First-principles data

| Crystal | Symmetry | Theory | Result |
|---|---|---|---|
| RbAgPtF6 | P312 | DFT-r2SCAN | unit cell volume (9 atoms) 173.6 Å³; volume per atom 19.29 Å³ |
| AgPd2F5 | C2/m | DFT-r2SCAN | unit cell volume (32 atoms) 457.9 Å³ |